Compound & Space group & Case & Method & Theoretical band-gap energy [eV] \\
\hline
PtHfSi & No. 216 & (001) biaxial strain, ε = +2.4% & vdW-DF-C09 & 1.03 \\
WIr2Al & P4/mmm & - & PBE & 0.00 \\
Cs2LiVS4 & Fddd & - & r²SCAN+rVV10 & 1.84 \\
CuSe₂Br & No. 14 & - & HSE06 with spin-orbit coupling & 1.99 \\